DFT results

| compound | space group | functional | result |
|---|---|---|---|
| demicheleite-(Cl) (bismuth thiochloride) | - | PBE+D3(BJ) | unit cell volume (Z = 4) 302.5 Å³; volume per atom 25.21 Å³ |
| C14H11NO | P21, #4 | r2SCAN+rVV10 | unit cell volume (Z = 2) 527.0 Å³ |
| RuIr2NiAl4 | R-3m, #166 | DFT (PBEsol) | unit cell volume (hexagonal axes) 310.8 Å³; number of formula units Z 3 |
| Fe8P | R-3, #148 | DFT (PBE) | unit cell volume (hexagonal axes, 27 atoms) 304.3 Å³ |
| MgHfB4 | Pmmm, #47 | SevenNet-0 (machine-learned potential) | unit cell volume (Z = 1) 59.01 Å³; volume per atom 9.835 Å³ |
| LiIn2Se3I | Cm | hybrid DFT (HSE06) | unit cell volume 431.0 Å³; number of formula units Z 2 |
| Fe2Ni2PdAs4 | Pmn21, #31 | r2SCAN+rVV10 | unit cell volume (Z = 4) 509.8 Å³; volume per atom 14.16 Å³ |
| CrAg3Te4 | Ima2, #46 | PET-OMat-S (machine-learned potential) | unit cell volume 905.3 Å³; number of formula units Z 4 |